Computed values

[LDA] vacancy-ordered double perovskite cesium hafnium bromide, relaxed from I4/m (remark: doubtful: it includes the strain energy of another functional's geometry): energy relative to the Fm-3m structure = 0.33 meV/atom